Computed values

RPBE run on WAl4 [Cm] finished: volume of the conventional unit cell = 494.1 Å³, number of atoms in the cell = 30
r2SCAN+rVV10 run on Zr4SnS8 [R-3m] finished: cell volume (hexagonal axes) = 923.1 Å³, number of formula units Z = 3
r2SCAN+rVV10 run on Ag3In3Te4I4 [P-4] finished: unit cell volume = 508.6 Å³, number of atoms in the cell = 14
r²SCAN run on Hf4TeSe3 [C2] finished: unit-cell volume (16 atoms) = 325.4 Å³, volume per atom = 20.34 Å³